crystal	symmetry	system	theory	lowest q = 0 optical phonon frequency ν$_{opt}$ (minus sign if imaginary) [cm^-1]
MgHg3ZnTe5	R3m	at 3 GPa	PET-OMat-S (machine-learned potential)	14.72